DFT results

r²SCAN predicts that Ba2BiNbO6 [R-3] has an energy above the convex hull of 22 meV atom⁻¹, an energy of cohesion of 5.68 eV atom⁻¹, a crystallographic density D_x of 7.08 g/cm^3 and a formation energy with SOC of -2.644 eV atom⁻¹.